First-principles data

optB86b-vdW run on ScZr2B2N2 in #166 finished: volume of the unit cell (hexagonal axes) = 231.8 Å³, number of formula units Z = 3, volume per atom = 11.04 Å³
DFT-r2SCAN run on BaBiF6 in Cmme finished: volume of the conventional unit cell = 515.8 Å³, number of formula units Z = 4, volume per atom = 16.12 Å³
r2SCAN+U run on In2CrF6 in #2 finished: unit cell volume (9 atoms) = 125.9 Å³
r2SCAN+rVV10 run on InCl3 in R-3 finished: volume of the conventional unit cell (hexagonal axes, Z = 6) = 630.0 Å³, volume per atom = 26.25 Å³
r2SCAN+SOC run on BaMgAuZn in #160 finished: cell volume V (hexagonal axes) = 327.3 Å³, number of formula units Z = 3, volume per atom = 27.27 Å³
DFT-PBEsol run on TaIrCu3Ni in #160 finished: volume of the conventional unit cell (hexagonal axes) = 220.8 Å³, number of formula units Z = 3
r2SCAN50 run on InGa5As3Sb3 in P3m1 finished: cell volume V = 310.2 Å³, number of formula units Z = 1
SevenNet-0 (machine-learned potential) run on HfZr2MoN4 in #47 finished: cell volume = 92.84 Å³, number of atoms in the cell = 8
DFT-r2SCAN run on RbAcMo2O8 in #87 finished: conventional cell volume (Z = 2) = 414.7 Å³
DFT-r2SCAN run on ZrTi3N4 in Cmmm finished: conventional cell volume = 162.6 Å³, number of formula units Z = 2, volume per atom = 10.16 Å³
DFT-PBEsol run on SbSn2 in #3 finished: volume of the unit cell (12 atoms) = 327.7 Å³, volume per atom = 27.31 Å³
DFT-r2SCAN run on Y3TiPt12 in #123 finished: volume of the conventional unit cell (Z = 1) = 266.1 Å³, volume per atom = 16.63 Å³